Computed values

| compound | space group | system | theory | N(E) within ~0.4 eV of EF [states/eV per atom] |
|---|---|---|---|---|
| VMo2Si3C6 | P3m1 | - | DFT (PBEsol) | 0.445 |
| Y2AgZn4Al3 | C222 | Co substituting for Zn (site 2 of 3), 1 in 12 | HSE06 hybrid DFT | 0.384 |